Simulation summary

Crystal	Theory	γ_int [J/m2]
Ir on AlSb(001)	r²SCAN	-0.35
ScAs contact on AlSb(001)	r²SCAN	0.92
TiZn3 contact on In2AsP(001)	r²SCAN	0.32
ZrB2 contact on diamond(111)	r²SCAN	3.63
CrSi on Si(111), with segregated Ag	r²SCAN	1.05
TaSi2 contact on BeTe(001)	r²SCAN	1.69
PtGa2 contact on 3C-SiC(001)	r²SCAN	0.97
ErS contact on SiGe(001)	r²SCAN	0.68
Be4B contact on InGaP2(001)	r²SCAN	0.75
WNi4 contact on AlGaAs2(110)	r²SCAN	0.98
ErAu contact on AlN(000-1)	r²SCAN	0.92
Hf4CuSi4 contact on InGaP2(001)	r²SCAN	0.23
NbIr3 contact on 6H-SiC(000-1)	r²SCAN	1.40
VPt2 contact on AlGaN2(10-10)	r²SCAN	1.99
TaIr contact on AlAs(001)	r²SCAN	1.30
Zr3Ir contact on AlN(0001)	r²SCAN	1.13
Er3Si5 on Si(110), with segregated Te	r²SCAN	0.43
Sr contact on CdZnTe2(001)	r²SCAN	-3.60
ZrGa2 on AlN(0001)	r²SCAN	2.02
LaGe contact on InP(110)	r²SCAN	-0.37
ZrGa contact on Si(110)	r²SCAN	0.09
BaSi6 on InP(001)	r²SCAN	-0.64
Ta5B6 contact on Si(001)	r²SCAN	1.87